Simulation summary

[r²SCAN+rVV10] Co2Te2BrCl in Pmm2: total DOS at the Fermi energy calculated with SOC = 0.17 per eV per atom
[r²SCAN+rVV10] BaAu2SiTe4 in I-42m: total DOS at the Fermi energy calculated with SOC = 0.06 per eV per atom
[r²SCAN] Ba6PdAu in R-3: total DOS at the Fermi energy calculated with SOC = 0.74 per eV per atom
[r²SCAN] La2Pd4ZnSb3 in P-4m2: total DOS at the Fermi energy calculated with SOC = 0.44 per eV per atom
[r²SCAN] Y3Mg2RhIr2In in Amm2: total DOS at the Fermi energy calculated with SOC = 0.60 per eV per atom
[r²SCAN] Sr2Pt3ZnGe4 in P-4m2: total DOS at the Fermi energy calculated with SOC = 0.39 per eV per atom
[r²SCAN] NbPt9In2 in P4/mmm: total DOS at the Fermi energy calculated with SOC = 0.41 per eV per atom
[r²SCAN] WPd4Ag in Pmmm: total DOS at the Fermi energy calculated with SOC = 0.50 per eV per atom
[r²SCAN] Mg2Cu4Au3 in C2/m: total DOS at the Fermi energy calculated with SOC = 0.27 per eV per atom
[r²SCAN] Sr8RhAu2In in P2/m: total DOS at the Fermi energy calculated with SOC = 0.69 per eV per atom
[r²SCAN] MgCoIrSn in F-43m: total DOS at the Fermi energy calculated with SOC = 0.25 per eV per atom
[r²SCAN] MnAu14Ga in Amm2: total DOS at the Fermi energy calculated with SOC = 0.32 per eV per atom
[r²SCAN] Sr2AuIn2 in C2/m: total DOS at the Fermi energy calculated with SOC = 0.61 per eV per atom
[r²SCAN] Sc4CoSn in C2/c: total DOS at the Fermi energy calculated with SOC = 0.62 per eV per atom
[r²SCAN+U+rVV10] Tl3AgMn2Cl9 in P-3m1: total DOS at the Fermi energy calculated with SOC = 0.13 per eV per atom
[r²SCAN] Pt9Sn2Sb in P4/mmm: total DOS at the Fermi energy calculated with SOC = 0.30 per eV per atom